r2SCAN meta-GGA predicts that Ag2Mn2AlS6 (space group C2/m, monoclinic) (calculated at 300 K) has a median heat-carrier speed in the most thermally conductive direction of 1.8 km/s and a median τph (heat carriers, highest-κ direction) of 0.79 ps.
r2SCAN+rVV10 predicts that PtUSe4 (space group P2/m, monoclinic) has a N(EF) with SOC of 0.44 per eV per atom.
PBEsol+D3 predicts that a neutral Cd vacancy defect (Vac_Cd) (site 1 of 3) in ordered Cd0.375Hg0.125Zn0.5S (space group Pm, monoclinic) (32-atom supercell, referenced to the pure elements) has a formation energy E_f of 3.6 eV.
r2SCAN meta-GGA predicts that a defect pair of Si incorporated on the Ga sublattice and Si incorporated on the Ga sublattice (Si_Ga–Si_Ga) in gallium phosphide (GaP) has a pair binding energy (Si_Ga (q = +1) + Si_Ga (q = +1) -> (Si_Ga–Si_Ga) (q = +2), energy cost of separating the pair) of -0.36 eV.
r2SCAN+U gives Fe2(SeO4)3 (space group P21/c) an effective valence band density of states (300 K) of 5.7e+20 cm^-3, a separation of the two highest valence bands in the VBM spin channel of 0.00 eV and a separation of the valence-band edges of the two spin channels of 0.03 eV.
r2SCAN meta-GGA gives Ga and Te on each other's sites in Sc7Ga2Te2 (space group Imm2, orthorhombic) (charge: 0) a formation energy of a close antisite pair of 0.72 eV.
r2SCAN meta-GGA gives KNaEuNbO5 (space group P4/nmm, tetragonal) (calculated at 300 K) an upper cut-off frequency enclosing 50% of the integrated spectral thermal conductivity κ(ω) of 48 1/cm and an upper cut-off frequency enclosing 90% of the integrated spectral thermal conductivity κ(ω) of 252 1/cm.
HSE06 hybrid DFT predicts that the (010) surface of PtSn2 (space group P21/c) (13.1 Å film) (remark: doubtful: it includes the strain energy of another functional's geometry) has a surface energy of 0.8 J/m^2.